When SrB4O7 (C2) is calculated with PBE, the unit cell volume (Z = 2) is 208.3 Å³.
We ran PBEsol on CaCoB (P4/nmm) and found that its unit cell volume is 99.99 Å³ and its number of atoms in the cell is 6.
We ran PBEsol on Ta3Mo5 (Pmmm) and found that its unit cell volume (8 atoms) is 128.8 Å³.
We ran EAM (force field) on TiAl2 (Cmcm) (remark: doubtful: it relaxed to a cell whose proportions differ from the given one's by over 8%) and found that its unit cell volume (Z = 4) is 206.2 Å³ and its volume per atom is 17.18 Å³.
We ran r2SCAN on B1 PbS and found that its unit cell volume is 213.3 Å³, its number of atoms in the cell is 8 and its volume per atom is 26.66 Å³.
We ran PET-OMat-S (machine-learned potential) on rock-salt ZnTe (Fm-3m) and found that its unit cell volume (Z = 4) is 193.5 Å³ and its volume per atom is 24.18 Å³.
We ran MACE-MPA-0 (machine-learned potential) on MgCdHg2Te4 (P3m1) and found that its unit cell volume is 582.8 Å³ and its number of atoms in the cell is 16.
We ran r2SCAN+rVV10 on Li2SnCl6 (P-31m) and found that its unit cell volume (9 atoms) is 189.3 Å³.
When PtAg5 (P-62m) is calculated with PET-OMat-S (machine-learned potential), the unit cell volume is 104.1 Å³ and the number of formula units Z is 1.
When PtCuO2 (Pmna) is calculated with PBEsol, the unit cell volume (Z = 2) is 93.53 Å³ and the volume per atom is 11.69 Å³.
We ran r2SCAN+rVV10 on beta-Ag3SBr and found that its unit cell volume is 113.2 Å³ and its number of formula units Z is 1.
We ran rigid-ion Morse (force field) on SnGe2SiO8 (P-1) and found that its unit cell volume is 116.7 Å³ and its number of formula units Z is 1.
We ran SevenNet-0 (machine-learned potential) on Mg2La2Ag3AuAl2 (C2) and found that its unit cell volume (Z = 2) is 453.1 Å³ and its volume per atom is 22.65 Å³.
We ran PBE+D3(BJ) on Al3P2As (Imm2) and found that its unit cell volume (Z = 2) is 255.2 Å³.
When VFeO3 (R3) is calculated with PET-OMat-S (machine-learned potential), the unit cell volume (hexagonal axes, Z = 6) is 319.0 Å³.
When MoCr4Al (F-43m) is calculated with r2SCAN, the unit cell volume is 303.8 Å³, the number of atoms in the cell is 24 and the volume per atom is 12.66 Å³.
We ran rVV10 on CoNiF2Br2 (Pm) and found that its unit cell volume (6 atoms) is 112.7 Å³.
We ran r2SCAN on Na2BeO2 (C2/m) and found that its unit cell volume is 265.0 Å³ and its number of atoms in the cell is 20.
We ran PBE on δ-TiN and found that its unit cell volume is 76.65 Å³, its number of atoms in the cell is 8 and its volume per atom is 9.582 Å³.
When NiIn2 (Fm-3m) is calculated with WC, the unit cell volume (12 atoms) is 231.9 Å³.
We ran PBEsol on B2 YZn and found that its unit cell volume is 43.66 Å³ and its number of atoms in the cell is 2.
We ran MACE-MPA-0 (machine-learned potential) on LaAs (F-43m) and found that its unit cell volume (Z = 4) is 315.8 Å³.
When Cu2AgInTiSe4 (P-42m) is calculated with r2SCAN, the unit cell volume is 228.0 Å³ and the number of atoms in the cell is 9.
We ran r2SCAN on NbPtGe (P63mc) and found that its unit cell volume (6 atoms) is 97.55 Å³.
We ran r2SCAN on SmScFe2Si2 (P4/nmm) and found that its unit cell volume is 209.8 Å³, its number of atoms in the cell is 12 and its volume per atom is 17.48 Å³.
We ran SCAN on K4CdP2 (R-3m) and found that its unit cell volume (hexagonal axes, 21 atoms) is 749.3 Å³.
We ran r2SCAN on InGa5Bi6 (P3m1) and found that its unit cell volume (Z = 1) is 397.7 Å³.
We ran PBEsol on Rh2Al3 (I4/mmm) and found that its unit cell volume is 136.6 Å³, its number of formula units Z is 2 and its volume per atom is 13.66 Å³.
We ran r2SCAN on Y3CSe (C2/c) and found that its unit cell volume (40 atoms) is 950.8 Å³ and its volume per atom is 23.77 Å³.
We ran rVV10 on alpha-MgCl2 (R-3m) and found that its unit cell volume (hexagonal axes) is 200.7 Å³, its number of formula units Z is 3 and its volume per atom is 22.30 Å³.
We ran HSE06 on BaZnO2 (P3121) and found that its unit cell volume (12 atoms) is 201.8 Å³ and its volume per atom is 16.82 Å³.
We ran r2SCAN+rVV10 on half-Heusler MgPdSb and found that its unit cell volume (Z = 4) is 246.7 Å³.